Computed values

r2SCAN+rVV10 gives Fe₂Co (I4/mmm) (under an applied pressure of 12 GPa) a mean density of states in a window of roughly ±0.2 eV centred on EF of 0.382 states/eV per atom, an average band velocity magnitude at EF of 5.682 10⁵ m/s, a DOS spin polarization near EF of -29.30 % and a largest local spin magnetic moment μ_spin of 2.860 μ_B.

DFT (r2SCAN) predicts that Sr₃Zn₂Al₂ (Pbcm) has a ΔHf of -0.2 eV/atom.

hybrid DFT (HSE06) gives Zr₃Nb₂N₆ (P6₃/mmc) a ΔHf of -1.5 eV/atom.

r2SCAN with HSE06 band edges predicts that an interstitial H atom in Ba₂Nb₂O₇ (Cmc2₁) (optimal growth conditions for forming the defect) has a defect formation energy ΔHD,q (q = 0, EF = EV) of 1.58 eV and a defect formation energy ΔHD,q (q = -1, EF = EV) of 5.58 eV.

DFT (r2SCAN) gives Pt₂Ag₇Au₂ (C2/m) an average interband dielectric loss factor ε″ over the 800–2500 nm band of 39.

rVV10 gives SbTeCl (C2/m) (in the SbSeCl lattice) a lowest zone-centre optic mode frequency (negative when imaginary) of 40.95 cm-1.

DFT (r2SCAN) predicts that GaAs (gallium arsenide) (temperature: 600 K) has a 50% thermal conductivity accumulation frequency of 62 cm-1 and a 90% thermal conductivity accumulation frequency of 136 cm-1.

hybrid DFT (HSE06) predicts that the (01-12) surface of Bi2(SO4)3 (R-3) (ending in O over O, O, O and 2 S, from the bulk band edges) has a conduction band minimum below the vacuum level of 2.7 eV.

DFT (r2SCAN) predicts that Sc₄NiPt₂ (R3̄m) (remark: metallic, and in good metals electrons carry most of the heat) has a B/G ratio of 2.54, a longitudinal speed of sound of 4.74 km s⁻¹, a transverse elastic wave velocity vt of 2.41 km s⁻¹, a Debye sound velocity vD of 2.70 km s⁻¹, a Debye temperature of 301 K and a minimal lattice thermal conductivity (k_min) of 0.75 W/(m K).

DFT (r2SCAN) predicts that Sr₆Mg₅In (Cmmm) has a DOS(EF) of 0.78 per eV per atom.

DFT (PBEsol) gives Ag₂CuAl₄ (R3m) (-2% (0001) biaxial strain) a mean atomic volume of 15 Å3/atom.

r2SCAN + SOC gives Ba₂SrS₃ (Immm) a spin-orbit split-off energy of 0.13 eV, a valence-band spin splitting of 0.00 meV, a k-linear spin-splitting coefficient of the valence band of 0.00 eV Å, a conduction-band spin splitting Δc of 0.00 meV and a coefficient α of the linear-in-k spin splitting in the conduction band of 0.00 eV Å.